With r²SCAN+rVV10, we obtain for Tl₃TaS₄ (space group I4̄3m, No. 217) a compression modulus of 28 GPa.
Calculations on a two-dimensional (2D) nanosheet of USbAsO₆ (space group Cm, No. 8) (2 ML) with rVV10 yield a cleavage energy Ecl of 0.66 J/m^2.
Calculations on the O self-interstitial in In₃PO₄ (space group P6₃, No. 173) with r²SCAN with HSE06 band edges (remark: further charges may be stable) yield a no-phonon line energy for electron trapping by the defect in charge state -1 of 0.60 eV, a relaxation energy for electron capture in charge state -1 of 0.46 eV, a mean phonon energy ħω for electron capture at q = -1 of 37 meV and a classical barrier for electron capture by multiphonon emission at a center of charge -1 of 0.01 eV.
Calculations on LiNbPtCd (space group F4̄3m, No. 216) with LC-ωPBE (remark: without LO-TO splitting) yield a maximum zone-center phonon frequency (no LO-TO splitting) of 432 cm^-1.